{"compound": "Sc4Ti2Ga3N3", "space_group": "C2/c", "method": "r2SCAN", "volume [Å³/atom]": 14.7}
{"compound": "ordered AlP0.75Sb0.25", "space_group": "Pmm2, no. 25", "method": "r2SCAN", "volume [Å³/atom]": 22.5}
{"compound": "Ti4InC2Se", "space_group": "P-6m2, no. 187", "method": "r2SCAN", "volume [Å³/atom]": 14.2}
{"compound": "Ta5Ga2As", "space_group": "I4/mcm, no. 140", "method": "r2SCAN+rVV10", "volume [Å³/atom]": 16.3}
{"compound": "Na2YBiTe4", "space_group": "P2/m", "method": "LDA", "volume [Å³/atom]": 30.4}
{"compound": "Ce3Pm4SmN8", "space_group": "R-3m", "method": "r2SCAN", "volume [Å³/atom]": 16.4}
{"compound": "La3Ir3Ga8", "space_group": "Immm, no. 71", "method": "r2SCAN", "volume [Å³/atom]": 19.4}
{"compound": "Ag5InF8", "space_group": "C2/m", "method": "PBEsol", "volume [Å³/atom]": 15.5}
{"compound": "CaIrF6", "space_group": "R-3", "method": "r2SCAN", "volume [Å³/atom]": 14.9}
{"compound": "Ba2MgAg6In", "space_group": "C2/m, no. 12", "method": "r2SCAN", "volume [Å³/atom]": 27.2}
{"compound": "K2LiAgThO4", "space_group": "Cm, no. 8", "method": "MACE-MPA-0 (machine-learned potential)", "volume [Å³/atom]": 17.5}
{"compound": "BiMoN2", "space_group": "R-3m, no. 166", "method": "PBEsol", "volume [Å³/atom]": 13.4}
{"compound": "LaMgGeH", "space_group": "P4/nmm, no. 129", "method": "r2SCAN", "volume [Å³/atom]": 19.0}
{"compound": "Tb2Co2I", "space_group": "P63/mmc, no. 194", "method": "r2SCAN", "volume [Å³/atom]": 23.4}
{"compound": "ordered PbSnS1.5Te0.5", "space_group": "Pmm2, no. 25", "system": "-3.6% [100] uniaxial strain", "method": "BEEF-vdW", "volume [Å³/atom]": 29.3}
{"compound": "Nb3Be3B", "space_group": "Fd-3m", "method": "r2SCAN", "volume [Å³/atom]": 12.8}